First-principles data

Crystal	Space group	Theory	Magnetic moment on the cerium atom [Bohr magnetons]
CoCeH₆	R3̄m	r2SCAN meta-GGA	0.94